Formula, Space group, Method, Enthalpy of formation [eV atom⁻¹]
GdAu2O4, "C2/c, #15", r2SCAN meta-GGA, -1.45